Simulation summary

derived from HSE06, and from the study of self-trapping (r²SCAN, with the carrier's self-interaction removed), with any spin-orbit correction predicts that KLaTiOF6 (P21) has a theoretical bandgap with any SOC correction, minus the depth of the electron polaron level of 2.92 eV. derived from HSE06, and from the study of self-trapping (r²SCAN, with the carrier's self-interaction removed), with any spin-orbit correction gives SrGa2Br6 (P42/m) a theoretical bandgap with any SOC correction, minus the depth of the electron polaron level of 2.02 eV. derived from HSE06, and from the study of self-trapping (r²SCAN, with the carrier's self-interaction removed), with any spin-orbit correction gives KNaTiO3 (C2/c) a theoretical bandgap with any SOC correction, minus the depth of the electron polaron level of 3.54 eV. derived from HSE06, and from the study of self-trapping (r²SCAN, with the carrier's self-interaction removed), with any spin-orbit correction predicts that Ba2Ta2O7 (Cmcm) has a theoretical bandgap with any SOC correction, minus the depth of the electron polaron level of 3.47 eV.